First-principles data

Within r²SCAN+rVV10, SnBa2Sb2 (space group Cmc21, no. 36) is found to have a non-polar reference's energy above the crystal of 106 meV/atom.
ZnBa2TeSe5 (space group Cmc21, no. 36) was studied in r²SCAN+rVV10, where its non-polar reference's energy above the crystal equals 106 meV/atom.